InP (dopant: C, doping level: 4×10¹³/cm³, strain: +0.6%) was studied in effective-mass theory with HSE06 parameters, where its r.m.s. radius equals 2.78 nm.
Within effective-mass theory with HSE06 parameters, GaP (dopant: Mg, doping level: 1×10¹³/cm³, strain: +0.6%) is found to have a r.m.s. radius of 2.55 nm.